## Na2NpF6 (P321)
r2SCAN+U results
net magnetic moment μ: 0.00 Bohr magnetons per atom

## RbH2I3O9 (P1)
r2SCAN+rVV10 results
net magnetic moment μ: 0.00 Bohr magnetons per atom